{"formula": "Cr1 P1 Se3", "sg": "No. 11", "xc": "r2SCAN+rVV10", "elastic stiffness constant C44 [GPa]": -0.2, "elastic stiffness constant C55 [GPa]": 8.5, "elastic stiffness constant C66 [GPa]": 27.6, "elastic stiffness constant C15 [GPa]": -1.4, "elastic stiffness constant C25 [GPa]": 0.0, "elastic stiffness constant C35 [GPa]": 0.1}
{"formula": "Ag2 S2 Se2 Si1 Sr1", "sg": "No. 5", "xc": "r2SCAN", "B/G ratio": 2.56, "vl [km/s]": 3.69, "vt [km/s]": 1.87, "average elastic wave velocity vm [km/s]": 2.10, "Debye temperature TD [K]": 218, "minimum lattice thermal conductivity [W/(m K)]": 0.50}
{"formula": "Ca2 S1 Sb2 Sr2", "sg": "No. 139", "xc": "r2SCAN+rVV10", "energy separation between the two highest valence bands [eV]": 0.08}
{"formula": "BeS (beryllium sulfide)", "sg": "No. 160", "xc": "r2SCAN", "energy separation between the two highest valence bands [eV]": 0.00}
{"formula": "BaCuCm2O5", "sg": "No. 127", "xc": "r2SCAN+U", "Vzz(Ba) [×10²¹ V/m²]": -7.38, "EFG asymmetry (Ba)": 0.00, "Ba NQCC (absolute value) [MHz]": 42.1, "highest nuclear quadrupole resonance frequency of barium [MHz]": 21.0, "Vzz(Cu) [×10²¹ V/m²]": 0.98, "EFG asymmetry (Cu)": 0.54}
{"formula": "RbNa6BiO6 (rubidium sodium bismuth oxide)", "sg": "No. 166", "xc": "r2SCAN", "energy above hull (E_hull) [meV per atom]": 36, "E_coh per atom [eV atom⁻¹]": 3.31, "crystal density [g/cm³]": 4.27, "formation energy E_f calculated with spin–orbit coupling (SOC) [eV atom⁻¹]": -1.383}
{"formula": "Ba6 O1 P3", "sg": "No. 36", "xc": "r2SCAN+rVV10", "net magnetic moment μ [μB per atom]": 0.09}
{"formula": "FeCoSi", "sg": "P-3m1", "xc": "r2SCAN", "net magnetic moment μ [μB per atom]": 1.00}